* fcc Ir (Fm-3m): DFT-r2SCAN volume of the conventional unit cell (4 atoms) 57.17 Å³
* HgZnS₂ (#156): PET-OMat-S (machine-learned potential) volume of the conventional unit cell 93.69 Å³, number of formula units Z 1